Simulation summary

Crystal & Functional & Valence offset (film less substrate) [eV] & Conduction offset (film less substrate) [eV] \\
\hline
Ge$_{2}$Sb$_{2}$Te$_{5}$(0001) (P-3m1) on a CaF$_{2}$(111) (Fm-3m) substrate & r2SCAN+rVV10 with HSE06 band edges & 4.89 & -4.27 \\